Simulation summary

At the r²SCAN level, a self-trapped hole polaron in indium antimonate (InSbO4) (P2_1/c) shows a trapping energy E_trap of 0.34 eV, an Et − Ev of 1.34 eV, a lattice deformation energy of 1.00 eV and a migration barrier of 0.16 eV.

At the r2SCAN+rVV10 level, a self-trapped hole polaron in AgScP2S6 (P-31c) shows a trapping energy E_trap of 0.20 eV, an Et − Ev of 0.57 eV and a lattice deformation energy of 0.37 eV.

At the r²SCAN level, a small electron polaron in Ga2AlN3 (Imm2) (remark: no self-trapped carrier was found) shows a trapping energy E_trap of 0.00 eV.

According to r2SCAN+rVV10, a self-trapped hole polaron in ordered Mg0.5Zn0.5Se (R3m) (remark: no self-trapped carrier was found) has a trapping energy E_trap of 0.00 eV.

According to r2SCAN+rVV10, a small electron polaron in In3AsP2 (Cc) (remark: no self-trapped carrier was found) has a trapping energy E_trap of 0.00 eV.

At the r²SCAN level, a self-trapped hole polaron in Aurivillius-phase strontium bismuth tantalum oxide (Cmc2_1) shows a trapping energy E_trap of 0.62 eV, an Et − Ev of 1.78 eV and a lattice deformation energy of 1.16 eV.

According to r²SCAN, a self-trapped hole polaron in celestine (strontium sulphate) (Pnma) has a trapping energy E_trap of 1.08 eV, an Et − Ev of 2.74 eV and a lattice deformation energy of 1.66 eV.